First-principles data

RPBE predicts that Sn2AsTe in R-3m (remark: on (0001)) has a potential of zero charge (RPBE) of -0.04 V and an EDL capacitance calculated with the RPBE functional of 13.6 μF/cm².